Simulation summary

| formula | symmetry | system | theory | remark | result |
|---|---|---|---|---|---|
| Zr3Pt4 | R-3 | - | r²SCAN | - | bare plasma frequency ω$_{pl}$ 2.67 eV; Fermi velocity v$_F$ (rms) 3.20 ×10⁵ m/s; ρ$_{0λ}$ product 23.5 ×10⁻¹⁶ Ω m²; smallest principal plasma frequency 2.42 eV; highest plasma frequency ω$_p$ in any direction 3.12 eV; ρ × λ (best axis) 17.9 ×10⁻¹⁶ Ω m² |
| GdCuHg$_6$Zn$_8$Se$_8$S$_8$ | No. 8 | - | r²SCAN+rVV10 | - | volume 23.6 Å3/atom |
| CoS | P4/nmm | - | r²SCAN+rVV10 | - | real part of the relative permittivity at 633 nm 5.5; dielectric loss factor ε″ at 633 nm wavelength 16 |
| Ga$_5$AlN$_4$Sb$_2$ | No. 156 | - | HSE | - | calculated band-gap energy 0.00 eV |
| C$_{20}$H$_{22}$CuN$_4$O$_8$ | No. 2 | - | r²SCAN+rVV10 | - | volume 8.7 Å3/atom |
| Ti$_4$Ni$_2$C | No. 227 | - | r²SCAN | - | second-order elastic constant C$_{11}$ 311 GPa; second-order elastic constant C$_{12}$ 120 GPa; second-order elastic constant C$_{44}$ 87.1 GPa |
| epsilon-indium monoselenide | - | uniaxial [0001] strain of +2.4%, laterally clamped | rVV10 | doubtful: differences from other cells or methods may come from unequal k-meshes, smearings or other settings | lowest optical-branch frequency at the BZ center (negative for an imaginary mode) 15.04 1/cm |
| barium yttrium oxide | No. 62 | gap: HSE06, wavelength: 589, thickness: 500 | r²SCAN with independent particles and HSE06's gap, at long wavelengths | - | zero-frequency IPA refractive index n(0) 1.944; IPA birefringence Δn(0) in the static limit 0.024 |
| Li7IrO6 | R3 | - | r²SCAN | - | volume 8.9 Å3/atom |
| AuCu6Ge | P-6m2 | - | r²SCAN | - | resistivity ρ at 300 K 9.6 uOhm cm |
| TiWO$_4$ | No. 12 | (100) facet | r²SCAN+rVV10 | - | work function Φ 4.89 eV |
| rubidium titanyl phosphate | No. 33 | point defect Ba$_{Rb}$, 4a site at (0.12, 0.78, 0.25) | r²SCAN with HSE06 band edges | further charges may be stable | (0/+) charge transition level above the VBM 3.73 eV; (0/+) charge transition level below the CBM 1.06 eV |
| CeAgGe | P63mc | at 600 K | r²SCAN | - | lattice contribution to the thermal conductivity parallel to a 1.5 W/(m K); lattice thermal conductivity along [010] 1.5 W/(m K); phonon thermal conductivity parallel to c 1.3 W/(m K) |
| ZrTi$_5$ | No. 15 | - | r²SCAN | - | magnetic moment 0.07 μB per atom |
| Li8PtO6 | R-3 | (2-1-13) surface, ending in Li over Li, Li and O, from the bulk band edges | HSE | - | conduction band minimum below the vacuum level 0.86 eV |
| phosphorus oxynitride | No. 24 | - | r²SCAN | - | gravimetric heat capacity at constant volume (298 K) 0.670 J g⁻¹ K⁻¹ |